Simulation summary

r²SCAN gives LaIrGa2 (P21/m) an average volume per atom of 20.3 Å3/atom.